Computed values

MoRh3 contact to 4H-SiC(000-1) by r2SCAN with HSE06 band edges (remark: this method failed its lab check) => electron barrier height 1.12 eV, hole barrier height 2.02 eV
TiSi2 contact to AlSb(110) by r2SCAN with HSE06 band edges (remark: this method failed a lab check: a barrier's change between two contacts on one III–V crystal; this method failed a lab check: a barrier's change between two nitrides or other such compounds on Si or Ge) => electron barrier height 0.938 eV, hole barrier height 0.633 eV
VN(100) [Fm-3m]/CaS(100) [Fm-3m] contact by r2SCAN+rVV10 with HSE06 band edges (remark: this method failed a lab check: a barrier's change between two metals on one substrate) => electron barrier height 1.00 eV, hole barrier height 2.39 eV
V(110) [Im-3m]/InSe(0001) [P-6m2] contact, fit 2 by r2SCAN+rVV10 with HSE06 band edges (remark: this method failed a lab check: a barrier's change between two metals on one substrate) => electron barrier height 0.555 eV, hole barrier height 0.546 eV
TiN contact to InGaP2(001) by r2SCAN with HSE06 band edges (remark: this method failed a lab check: a barrier's change between two contacts on one III–V crystal; this method failed a lab check: a barrier's change between two nitrides or other such compounds on Si or Ge) => electron barrier height 0.96 eV
Fm-3m Pd(100) on P63/m Si3N4(10-10) by r2SCAN+rVV10 with HSE06 band edges (remark: this method failed a lab check: a barrier's change between two metals on one substrate) => electron barrier height 4.17 eV, hole barrier height 1.62 eV
Hf5Ge3 contact to BAs(001) by r2SCAN with HSE06 band edges (remark: this method failed its lab check) => electron barrier height 1.12 eV, hole barrier height 0.64 eV